r2SCAN shifted to the HSE06 gap predicts that HoErCF2 in No. 156 has a no(589 nm) of 3.26 and a refractive index along the c axis at 589 nm of 2.48.

r2SCAN+U shifted to the HSE06 gap gives Rb2UCl5F in No. 8 a principal refractive index at 589 nm (axis close to the bc-plane normal) of 1.64, a refractive index for 589 nm light polarised parallel to the b-axis of 1.66 and a n at 589 nm along the indicatrix axis 5° from the crystallographic c axis of 1.66.

r2SCAN shifted to the HSE06 gap predicts that Na2PdO3 in C2/m has an index of refraction at 589 nm for light polarized perpendicular to the ab-plane of 2.32, a refractive index for 589 nm light polarised parallel to the b-axis of 2.61 and an index of refraction along a at a wavelength of 589 nm of 2.62.

r2SCAN+rVV10 shifted to the HSE06 gap gives C15H12BrNO in No. 4 a n at 589 nm along the indicatrix axis 31° from the crystallographic c axis of 1.88, a refractive index for 589 nm light polarised parallel to the b-axis of 2.14 and a refractive index at 589 nm for light polarized at 24° to a of 2.69.

r2SCAN+U shifted to the HSE06 gap predicts that Sr6AlMo3O14 in No. 5 has a refractive index at 589 nm for light polarized at 44° to a of 1.05, a refractive index for 589 nm light polarised parallel to the b-axis of 1.26 and a n at 589 nm along the indicatrix axis 43° from the crystallographic c axis of 2.88.

r2SCAN shifted to the HSE06 gap gives CsCuRuF6 in No. 15 a refractive index at 589 nm nearly normal to the ab plane of 1.83, a refractive index at 589 nm for light polarized at 7° to a of 2.34 and a refractive index for 589 nm light polarised parallel to the b-axis of 2.39.

r2SCAN+rVV10 shifted to the HSE06 gap gives Ba8Bi5F in No. 82 a no(589 nm) of 3.59 and a refractive index along the c axis at 589 nm of 3.44.

r2SCAN shifted to the HSE06 gap+SOC predicts that RaPbCl4 in No. 123 has a no(589 nm) of 1.96 and a refractive index along the c axis at 589 nm of 1.95.

r2SCAN+U shifted to the HSE06 gap predicts that SrCr3O(PO4)3 in No. 11 has a n at 589 nm along the indicatrix axis 3° from the crystallographic c axis of 1.79, a refractive index for 589 nm light polarised parallel to the b-axis of 1.82 and a principal refractive index at 589 nm (axis close to the bc-plane normal) of 1.83.

r2SCAN shifted to the HSE06 gap predicts that Li3Rh2NpSe6 in No. 12 has a n at 589 nm along the indicatrix axis 34° from the crystallographic c axis of 3.07, a refractive index at 589 nm for light polarized at 39° to a of 3.30 and a principal refractive index at 589 nm (37° from b) of 3.58.

r2SCAN shifted to the HSE06 gap gives Na2SrZrF8 in No. 82 a no(589 nm) of 1.45 and a refractive index along the c axis at 589 nm of 1.46.

r2SCAN+rVV10 shifted to the HSE06 gap gives C14H10CuO4 in No. 14 a refractive index at 589 nm for light polarized at 24° to a of 1.60, a refractive index for 589 nm light polarised parallel to the b-axis of 2.09 and a n at 589 nm along the indicatrix axis 25° from the crystallographic c axis of 2.33.

r2SCAN+rVV10 shifted to the HSE06 gap predicts that C10H12O3 in No. 2 has a n at 589 nm along the indicatrix axis 38° from the crystallographic c axis of 1.51, a principal refractive index at 589 nm (44° from b) of 1.81 and a refractive index at 589 nm for light polarized at 50° to a of 1.84.

r2SCAN shifted to the HSE06 gap gives GaRhMoO6 in No. 102 a no(589 nm) of 3.45 and a refractive index along the c axis at 589 nm of 3.44.

r2SCAN shifted to the HSE06 gap predicts that Li8Sb2Te in No. 71 has an index of refraction along a at a wavelength of 589 nm of 2.99, a refractive index for 589 nm light polarised parallel to the b-axis of 3.20 and a refractive index along the c axis at 589 nm of 3.05.

r2SCAN+rVV10 shifted to the HSE06 gap gives C14H14CdN2O5 in No. 2 a refractive index at 589 nm for light polarized at 32° to a of 1.69, a principal refractive index at 589 nm (58° from b) of 1.74 and a n at 589 nm along the indicatrix axis 28° from the crystallographic c axis of 1.92.

r2SCAN+U shifted to the HSE06 gap gives maxwellite (NaFe(AsO4)F) a refractive index along the c axis at 589 nm of 1.76, a refractive index for 589 nm light polarised parallel to the b-axis of 1.85 and a refractive index n at 589 nm for polarisation normal to (100) of 1.85.

r2SCAN+rVV10 shifted to the HSE06 gap gives MgCdTe2 in No. 38 an index of refraction along a at a wavelength of 589 nm of 2.74, a refractive index for 589 nm light polarised parallel to the b-axis of 2.73 and a refractive index along the c axis at 589 nm of 2.70.

r2SCAN+rVV10 shifted to the HSE06 gap predicts that C10H11NO3S in P-1 has a principal refractive index at 589 nm (axis close to the bc-plane normal) of 1.58, a n at 589 nm along the indicatrix axis 20° from the crystallographic c axis of 1.91 and a principal refractive index at 589 nm (10° from b) of 1.94.

r2SCAN+rVV10 shifted to the HSE06 gap gives C6H14N2O10 in No. 2 a principal refractive index at 589 nm (38° from b) of 1.54, a n at 589 nm along the indicatrix axis 42° from the crystallographic c axis of 1.62 and a refractive index at 589 nm for light polarized at 35° to a of 1.73.

r2SCAN+rVV10 shifted to the HSE06 gap gives K2AgZnCl5 in No. 36 an index of refraction along a at a wavelength of 589 nm of 1.76, a refractive index for 589 nm light polarised parallel to the b-axis of 1.74 and a refractive index along the c axis at 589 nm of 1.74.

r2SCAN+U shifted to the HSE06 gap predicts that SrNi2O4 in No. 11 has a refractive index for 589 nm light polarised parallel to the b-axis of 2.29, a n at 589 nm along the indicatrix axis 18° from the crystallographic c axis of 2.65 and a refractive index at 589 nm for light polarized at 18° to a of 2.69.

r2SCAN+rVV10 shifted to the HSE06 gap predicts that Ba3O2Br2 in No. 12 has a principal refractive index at 589 nm (axis close to the bc-plane normal) of 1.83, a refractive index for 589 nm light polarised parallel to the b-axis of 1.87 and a n at 589 nm along the indicatrix axis 9° from the crystallographic c axis of 1.87.

r2SCAN+rVV10 shifted to the HSE06 gap gives (HBr)2(HI) in No. 36 an index of refraction along a at a wavelength of 589 nm of 1.64, a refractive index for 589 nm light polarised parallel to the b-axis of 1.92 and a refractive index along the c axis at 589 nm of 1.92.

r2SCAN shifted to the HSE06 gap predicts that AcNbON2 in No. 99 has a no(589 nm) of 3.32 and a refractive index along the c axis at 589 nm of 2.67.

r2SCAN shifted to the HSE06 gap gives K5BaH7 in No. 63 an index of refraction along a at a wavelength of 589 nm of 1.71, a refractive index for 589 nm light polarised parallel to the b-axis of 1.69 and a refractive index along the c axis at 589 nm of 1.68.

r2SCAN shifted to the HSE06 gap predicts that CdZnO2 in No. 160 has a no(589 nm) of 2.17 and a refractive index along the c axis at 589 nm of 2.33.

r2SCAN+rVV10 shifted to the HSE06 gap gives Na4Tm3ScTe8 in R-3m a no(589 nm) of 3.16 and a refractive index along the c axis at 589 nm of 2.77.

r2SCAN shifted to the HSE06 gap predicts that PbAl4O7 in No. 31 has an index of refraction along a at a wavelength of 589 nm of 1.76, a refractive index for 589 nm light polarised parallel to the b-axis of 1.76 and a refractive index along the c axis at 589 nm of 1.74.

r2SCAN+U shifted to the HSE06 gap gives NiCr3O6 in No. 146 a no(589 nm) of 2.29 and a refractive index along the c axis at 589 nm of 3.26.

r2SCAN+rVV10 shifted to the HSE06 gap predicts that La5AgTe8 in No. 82 has a no(589 nm) of 4.36 and a refractive index along the c axis at 589 nm of 4.11.

r2SCAN+U+rVV10 shifted to the HSE06 gap gives KFeBr3 in Pnma an index of refraction along a at a wavelength of 589 nm of 1.93, a refractive index for 589 nm light polarised parallel to the b-axis of 1.94 and a refractive index along the c axis at 589 nm of 1.95.